With r²SCAN+rVV10, we obtain for YOAt in P4/nmm a zz component of the Y electric-field-gradient tensor in its principal axis system of 8.63 ×10²¹ V/m², an EFG asymmetry parameter η at the Y site of 0.00, a zz component of the O electric-field-gradient tensor in its principal axis system of 0.44 ×10²¹ V/m², an EFG asymmetry parameter η at the O site of 0.00, an O quadrupolar coupling magnitude of 0.273 MHz and a highest zero-field quadrupole resonance frequency of the O nuclei of 0.082 MHz.

With r2SCAN, we obtain for Zn3Al7 in C2/m an atomic volume of 15.6 Å^3/atom.

With r2SCAN, we obtain for Vac_B-C_N in hexagonal boron nitride (remark: C_N–v_B(+2) can rearrange into a lower defect; C_N–v_B(+1) can rearrange into a lower defect; C_N–v_B can rearrange into a lower defect) an ε(2+/1+) − Ev of 1.67 eV.

Calculations on Sr2BeHfS5 in Cmc21 with r2SCAN yield an energy above the ground-state hull of 41 meV atom⁻¹, an atomisation energy per atom of 5.11 eV per atom, a density of 4.37 g cm⁻³ and a ΔEf with SOC of -1.942 eV per atom.

Calculations on the pyrochlore La2Zr2O7(110)/rhombohedral PrAlO3(10-14) interface with r²SCAN+rVV10 with HSE06 band edges (remark: 4f levels left out) yield a VBM of La2Zr2O7 relative to PrAlO3 of 0.53 eV and a CBM of La2Zr2O7 relative to PrAlO3 of 0.64 eV.

Calculations on La8CoAl2 in C2/m with r2SCAN yield a zz component of the Co electric-field-gradient tensor in its principal axis system of 9.26 ×10²¹ V/m², an EFG asymmetry parameter η at the Co site of 0.30, a Co quadrupolar coupling magnitude of 94.1 MHz, a highest zero-field quadrupole resonance frequency of the Co nuclei of 20.0 MHz, a zz component of the Al electric-field-gradient tensor in its principal axis system of -1.14 ×10²¹ V/m² and an EFG asymmetry parameter η at the Al site of 0.79.

With r2SCAN, we obtain for Sr8La3Ru3O21 in P1 a lanthanum 5d occupation number per atom of 1.2, a normalized first moment of the occupied La 5d projected density of states about the VBM of -2.63 eV, a lanthanum 4f occupation number per atom of 0.2, a normalized first moment of the occupied La 4f projected density of states about the VBM of -1.70 eV, a ruthenium 4d occupation number per atom of 5.5 and a normalized first moment of the occupied Ru 4d projected density of states about the VBM of -4.52 eV.

Calculations on Ag3AlGa2O6 in C2/m (+1% uniaxial strain along [001]) with DD-r²SCANH yield a computed smallest valence-to-conduction band gap at the same k-point of 2.965 eV.